Calculated properties

At the r²SCAN level, Hf4PdC2 (Cmcm) shows an unscreened Drude ħω_p of 3.36 eV, a minimum Drude plasma frequency over polarization directions of 1.84 eV, a lowest-energy plasmon of 16.43 eV, a localized surface plasmon resonance quality factor −ε1/ε2 at 633 nm of 0.08, an αs (opaque sample) of 47 % and a luminous transmittance of a 10 nm thick film of 37 %.

At the r²SCAN level, LaY2Ni4Al2 (C2/m) shows an unscreened Drude ħω_p of 3.21 eV, a minimum Drude plasma frequency over polarization directions of 2.34 eV, a lowest-energy plasmon of 13.04 eV, a localized surface plasmon resonance quality factor −ε1/ε2 at 633 nm of 0.27, an αs (opaque sample) of 39 % and a luminous transmittance of a 10 nm thick film of 28 %.

At the r²SCAN level, Ca6GaSn2 (P-62m) shows an unscreened Drude ħω_p of 2.58 eV, a minimum Drude plasma frequency over polarization directions of 0.32 eV, a lowest-energy plasmon of 11.26 eV, a localized surface plasmon resonance quality factor −ε1/ε2 at 633 nm of 0.21, an αs (opaque sample) of 48 % and a luminous transmittance of a 10 nm thick film of 32 %.

According to r2SCAN+rVV10, HfZrBi4 (I422) has an unscreened Drude ħω_p of 2.26 eV, a minimum Drude plasma frequency over polarization directions of 2.00 eV, a lowest-energy plasmon of 16.81 eV, an αs (opaque sample) of 43 %, a luminous transmittance of a 10 nm thick film of 14 % and a hyperbolic bandwidth of 0.00 eV.

According to r²SCAN, Sr2Rh6P5 (I4/mmm) has an unscreened Drude ħω_p of 3.66 eV, a minimum Drude plasma frequency over polarization directions of 2.72 eV, a lowest-energy plasmon of 17.93 eV, an αs (opaque sample) of 48 %, a luminous transmittance of a 10 nm thick film of 32 % and a hyperbolic bandwidth of 0.00 eV.

At the r²SCAN level, LaCuGe (P-6m2) shows an unscreened Drude ħω_p of 2.43 eV, a minimum Drude plasma frequency over polarization directions of 1.76 eV, a lowest-energy plasmon of 13.14 eV, an αs (opaque sample) of 51 %, a luminous transmittance of a 10 nm thick film of 33 % and a hyperbolic bandwidth of 0.00 eV.

At the r²SCAN level, LiScPdIn (F-43m) shows an unscreened Drude ħω_p of 4.09 eV, a lowest-energy plasmon of 1.09 eV, a width of the transparency window above the plasmon of 0.00 eV, an αs (opaque sample) of 53 %, a luminous transmittance of a 10 nm thick film of 31 % and an interband ε2 averaged over 800–2500 nm of 4.1.

According to r²SCAN, LaY2ZrO (P4/mmm) has an unscreened Drude ħω_p of 3.53 eV, a minimum Drude plasma frequency over polarization directions of 3.42 eV, a lowest-energy plasmon of 8.29 eV, a localized surface plasmon resonance quality factor −ε1/ε2 at 633 nm of 0.40, an αs (opaque sample) of 37 % and a luminous transmittance of a 10 nm thick film of 26 %.